Within r2SCAN+rVV10 with HSE06 band edges, orthorhombic K2Se3(110) grown on rhombohedral RbHoSe2(0001) (remark: 4f levels left out) is found to have a valence band offset of K2Se3 with respect to RbHoSe2 of -0.71 eV and a conduction band offset of K2Se3 with respect to RbHoSe2 of -1.79 eV.